{"formula": "rhombohedral HgCd4F10", "sg": "R-3m, no. 166", "xc": "r2SCAN", "m_e* in the ab plane [m_0]": 0.45, "electron m* (∥ c) [m_0]": 1.5}
{"formula": "NaSmCl4", "sg": "P-1", "xc": "r2SCAN+rVV10", "electron effective mass in a direction tilted 19 degrees from the a axis [m_0]": 1.1, "m_e* at 18° from the (010) plane normal [m_0]": 1.5, "m_e* at 6° from c [m_0]": 12}
{"formula": "orthorhombic EuInCl3", "sg": "Cmcm, no. 63", "xc": "r2SCAN+rVV10", "conduction-band effective mass along b [m_0]": 0.43, "electron effective mass along the a axis [m_0]": 0.48, "electron m* (∥ c) [m_0]": 0.61}
{"formula": "monoclinic C13H11N", "sg": "P2_1, no. 4", "xc": "r2SCAN+rVV10", "conduction-band effective mass along b [m_0]": 1.7, "m_e* at 2° from the (100) plane normal [m_0]": 2.6, "m_e* at 2° from c [m_0]": 8.9}
{"formula": "orthorhombic C2H6AlF4N5", "sg": "Fdd2, no. 43", "xc": "r2SCAN+rVV10", "electron effective mass along the a axis [m_0]": 3.5, "electron m* (∥ c) [m_0]": 23}
{"formula": "Ca3Cu3(PO4)4", "sg": "P21/c", "xc": "r2SCAN", "conduction-band effective mass along b [m_0]": 13}
{"formula": "monoclinic CaAg2GeF8", "sg": "P2/m, no. 10", "xc": "r2SCAN", "m_e* at 11° from the ab-plane normal [m_0]": 0.54, "conduction-band effective mass along b [m_0]": 0.59, "electron effective mass in a direction tilted 11 degrees from the a axis [m_0]": 0.64}
{"formula": "monoclinic SrBi4S7", "sg": "Cm, no. 8", "xc": "r2SCAN+rVV10", "conduction-band effective mass along b [m_0]": 0.18, "electron effective mass in a direction tilted 7 degrees from the a axis [m_0]": 0.33, "m_e* at 7° from the ab-plane normal [m_0]": 4.0}
{"formula": "trigonal TlScGeI6", "sg": "P312, no. 149", "xc": "r2SCAN+rVV10", "m_e* in the ab plane [m_0]": 6.7, "electron m* (∥ c) [m_0]": 3.2}
{"formula": "monoclinic AgFe2Cl8", "sg": "C2/m, no. 12", "xc": "r2SCAN+U+rVV10", "electron m* (∥ c) [m_0]": 7.3, "electron effective mass m* parallel to the reciprocal axis a* [m_0]": 22, "conduction-band effective mass along b [m_0]": 23}
{"formula": "monoclinic BaCaGeSe4", "sg": "P2_1/m, no. 11", "xc": "r2SCAN+rVV10", "conduction-band effective mass along b [m_0]": 0.47, "electron effective mass at 4° from [101] [m_0]": 0.80, "electron effective mass at 18° from [10−1] [m_0]": 2.8}
{"formula": "rhombohedral AcRhH6", "sg": "R-3m, no. 166", "xc": "r2SCAN", "m_e* in the ab plane [m_0]": 0.49, "electron m* (∥ c) [m_0]": 0.60}
{"formula": "triclinic CsFeHfS3", "sg": "P-1, no. 2", "xc": "r2SCAN", "electron effective mass along the a axis [m_0]": 0.61, "electron effective mass m_e* (6° off the b-axis) [m_0]": 4.4, "m_e* at 6° from the ab-plane normal [m_0]": 29}
{"formula": "Tl2ReCl5F", "sg": "I4mm", "xc": "r2SCAN+rVV10", "m_e* in the ab plane [m_0]": 6.0, "electron m* (∥ c) [m_0]": 11}
{"formula": "rhombohedral K2CeW3O12", "sg": "R-3m, no. 166", "xc": "r2SCAN", "m_e* in the ab plane [m_0]": 26, "electron m* (∥ c) [m_0]": 11}
{"formula": "monoclinic Tl2Cr2GeS6", "sg": "C2/m, no. 12", "xc": "r2SCAN", "electron effective mass at 15° from [101] [m_0]": 1.5, "conduction-band effective mass along b [m_0]": 1.7, "effective electron mass m*_e (∥ [10−1]) [m_0]": 5.0}